DFT results

r2SCAN gives CoZnZr2 [P4/mmm, #123] a C11 of 186 GPa, a C12 of 89.3 GPa, a C13 of 96.2 GPa, a C33 of 167 GPa, a C44 of 66.1 GPa and a C66 of 67.2 GPa.

r²SCAN with spin–orbit coupling gives electrons in InAsSe3 [Cmc21] (remark: The undoped crystal's own electrons and holes change the coefficient by 10 μV/K or more up to 10¹⁸ per cm³ at 900 K, and the second set's often at heavier doping and lower temperature too. Those values hang on the gap, and on giving electrons and holes the same relaxation time. r2SCAN usually makes a gap too narrow. HSE06 gives these bands a gap of 1.12 eV) a highest power factor normalised by the relaxation time at 300 K with a Seebeck coefficient of magnitude no less than 100 microvolts per K of 7.8 ×10¹⁰ W/(m K² s) and a highest power factor normalised by the relaxation time at 600 K with a Seebeck coefficient of magnitude no less than 100 microvolts per K of 37 ×10¹⁰ W/(m K² s).